DFT results

Rh4Ni in I4/m was studied in PBEsol+DMFT, where its electronic heat capacity coefficient γ equals 21.545 mJ/(mol K²). CaCo₂SiSb in I4mm (+2.4% isotropic strain within the (001) plane) was studied in PBEsol+DMFT, where its electronic heat capacity coefficient γ equals 12.485 mJ/(mol K²). Within PBEsol+DMFT, LaRu2Si2N in I4/mmm is found to have an electronic heat capacity coefficient γ of 3.630 mJ/(mol K²). Within PBEsol+DMFT, Mo₄C₃ (molybdenum carbide) in I4/mmm is found to have an electronic heat capacity coefficient γ of 8.869 mJ/(mol K²). Within PBEsol+DMFT, LaMnTiSi₂ (lanthanum manganese titanium silicide) in I4̄m2 is found to have an electronic heat capacity coefficient γ of 62.30 mJ/(mol K²). intermetallic HfRuIrTl in F4̄3m was studied in PBEsol+DMFT, where its electronic heat capacity coefficient γ equals 1.248 mJ/(mol K²). Within PBEsol+DMFT, MoVS₃Se in Pm (using the HfVS₃Se cell parameters) is found to have an electronic heat capacity coefficient γ of 13.644 mJ/(mol K²). Within PBEsol+DMFT, YTi₂B₂ (yttrium titanium boride) in I4/mmm (using the LaTi₂B₂ cell parameters) is found to have an electronic heat capacity coefficient γ of 13.545 mJ/(mol K²). Within PBEsol+DMFT, intermetallic AgPt₂CoAl₄ in Cmmm is found to have an electronic heat capacity coefficient γ of 9.448 mJ/(mol K²). the intermetallic Nb₂Co₃Zn₂ (0001) surface in R3̄m (6.3 Å thick film) was studied in PBEsol+DMFT, where its electronic heat capacity coefficient γ equals 8.120 mJ/(mol K²). LuCu₂O₄ (lutetium copper oxide) in I4₁/a was studied in PBEsol+DMFT, where its electronic heat capacity coefficient γ equals 21.140 mJ/(mol K²). Ir3Co4 in Immm (at 9 GPa) was studied in PBEsol+DMFT, where its electronic heat capacity coefficient γ equals 49.588 mJ/(mol K²). The (010) surface of Ni₅Si (nickel silicide) in Pmmn (10.9 Å thick film) was studied in PBEsol+DMFT, where its electronic heat capacity coefficient γ equals 33.618 mJ/(mol K²). W4Rh in I4/m was studied in PBEsol+DMFT, where its electronic heat capacity coefficient γ equals 13.020 mJ/(mol K²). Within PBEsol+DMFT, A15 V₃Pt is found to have an electronic heat capacity coefficient γ of 18.904 mJ/(mol K²). NbSi₄C₅ in I4̄ was studied in PBEsol+DMFT, where its electronic heat capacity coefficient γ equals 9.23 mJ/(mol K²). Within PBEsol+DMFT, BaMo₂O₆ (barium molybdenum oxide) in P3̄1m is found to have an electronic heat capacity coefficient γ of 37.368 mJ/(mol K²). Within PBEsol+DMFT, Ti3Ag in Pm-3n is found to have an electronic heat capacity coefficient γ of 13.380 mJ/(mol K²). the intermetallic Ru₂CoAl₂ (001) surface in I4/mmm (7.0 Å thick film) was studied in PBEsol+DMFT, where its electronic heat capacity coefficient γ equals 50.70 mJ/(mol K²). TaNb₂B₄ (tantalum niobium boride) in Immm was studied in PBEsol+DMFT, where its electronic heat capacity coefficient γ equals 4.788 mJ/(mol K²). Within PBEsol+DMFT, fcc nickel (Ni) (uniaxial strain ε = -0.75% along [111]) is found to have an electronic heat capacity coefficient γ of 22.20 mJ/(mol K²). As measured, unstrained Ni (Fm-3m) has a Sommerfeld coefficient of 7.28 mJ/(mol K²) (low temperature). intermetallic MoPt₂ in I4/mmm was studied in PBEsol+DMFT, where its electronic heat capacity coefficient γ equals 4.746 mJ/(mol K²). intermetallic Co₃Al₂ in R3̄m was studied in PBEsol+DMFT, where its electronic heat capacity coefficient γ equals 39.410 mJ/(mol K²). Within PBEsol+DMFT, Ti6Co5Ir in Immm is found to have an electronic heat capacity coefficient γ of 55.85 mJ/(mol K²).